Task: estimate the r²SCAN+rVV10 result for Ca12Bi8Sc11NbS16 (P-3m1, #164).
Answer: cell volume 1105 Å³, number of formula units Z 1 and volume per atom 23.02 Å³

Q: What does MACE-MPA-0+D3(BJ) (machine-learned potential) give for InGaSe2 (Cm, #8)?
A: The cell volume is 436.6 Å³ and the number of formula units Z is 4.

Q: What does r²SCAN+D3(BJ) give for Re2SSe3 (P3m1, #156)?
A: The cell volume is 120.5 Å³ and the number of atoms in the cell is 6.

Q: What does MACE-MPA-0 (machine-learned potential) give for Co2Al3 (I4/mmm, #139)?
A: The cell volume is 122.2 Å³ and the number of formula units Z is 2.

Task: estimate the r²SCAN+rVV10 result for Rb3Ba2PaS6 (C2/m, #12).
Answer: cell volume 763.2 Å³ and number of formula units Z 2

Task: estimate the r²SCAN result for VWNi2B2 (Cm, #8).
Answer: cell volume (Z = 2) 118.3 Å³ and volume per atom 9.860 Å³

Task: estimate the LDA result for Sc3NiC4 (Immm, #71).
Answer: cell volume (16 atoms) 169.5 Å³

Task: estimate the HSEsol result for Cu16Zn8InSn7HTe7Se24 (Cm, #8).
Answer: cell volume 3020 Å³ and number of atoms in the cell 128

Q: What does PET-OMat-S (machine-learned potential) give for Sr2AgCuBiAs (Cm, #8)?
A: The cell volume (24 atoms) is 645.9 Å³.

Task: estimate the r²SCAN result for Zr5CN4 (P-6m2, #187).
Answer: cell volume 125.8 Å³ and number of formula units Z 1

Task: estimate the r²SCAN result for BaRh4B4 (P42/n).
Answer: cell volume (Z = 2) 237.4 Å³

Task: estimate the r²SCAN result for K2Ce(PO4)2 (I41/amd, #141).
Answer: cell volume (52 atoms) 834.1 Å³ and volume per atom 16.04 Å³

Q: What does r²SCAN+U give for Lu3CuO6 (P-1, #2)?
A: The cell volume is 122.0 Å³ and the number of atoms in the cell is 10.

Task: estimate the r²SCAN result for SrMnSn (P4/nmm).
Answer: cell volume (Z = 2) 168.6 Å³ and volume per atom 28.11 Å³

Q: What does LDA give for Cd3F2Br4 (I4/mmm, #139)?
A: The cell volume is 521.0 Å³ and the number of atoms in the cell is 18.

Task: estimate the r²SCAN result for PdRh3 (P-6m2, #187).
Answer: cell volume 56.25 Å³ and number of atoms in the cell 4

Q: What does PBEsol give for Ti4CN3 (C2/m, #12)?
A: The cell volume is 151.0 Å³, the number of formula units Z is 2 and the volume per atom is 9.436 Å³.

Task: estimate the Stillinger-Weber (force field) result for Cd3Hg3S2Se4 (P3m1, #156).
Answer: cell volume 322.8 Å³ and number of atoms in the cell 12

Task: estimate the r²SCAN result for LaNiAl4Ge2 (R-3m, #166).
Answer: cell volume (hexagonal axes, Z = 3) 467.7 Å³ and volume per atom 19.49 Å³

Q: What does PBE give for BaFeSTe (Pmm2) (remark: doubtful)?
A: The cell volume (8 atoms) is 227.2 Å³.

Task: estimate the r²SCAN result for NiPt2Si3 (Pnma, #62).
Answer: cell volume 335.8 Å³ and number of formula units Z 4

Task: estimate the r²SCAN result for Zn2PdAl (F-43m, #216).
Answer: cell volume (16 atoms) 227.2 Å³

Q: What does PBE give for InGaNSb (R3m)?
A: The cell volume (hexagonal axes) is 269.8 Å³, the number of atoms in the cell is 12 and the volume per atom is 22.49 Å³.

Task: estimate the PET-OMat-S (machine-learned potential) result for Zn2SnS4 (I-42m).
Answer: cell volume 326.7 Å³ and number of atoms in the cell 14